DFT results

Task: estimate the r2SCAN+rVV10 and r2SCAN result for CaAg2SiSe4 (I222).
Answer: maximum squared thickness-shear coupling factor 16.4 %, maximum e$_{31}$,f of a clamped film 0.76 C/m² and energy harvesting figure of merit in the optimum orientation 4.0 GPa

Task: estimate the r2SCAN+U and PBEsol+U result for PdCrSbO$_{6}$ (P4$_{2}$nm).
Answer: maximum squared thickness-shear coupling factor 0.0 %, maximum e$_{31}$,f of a clamped film 0.06 C/m² and energy harvesting figure of merit in the optimum orientation 0.03 GPa